First-principles data

With DFT-r2SCAN, we obtain for CrTa<sub>3</sub> [Pm-3n, no. 223] a unit cell volume of 136.4 Å³ and a number of atoms in the cell of 8.